Computed values

- monoclinic NbSI3 (space group C2, monoclinic): r²SCAN+rVV10 volume of the unit cell (Z = 4) 709.2 Å³, volume per atom 35.46 Å³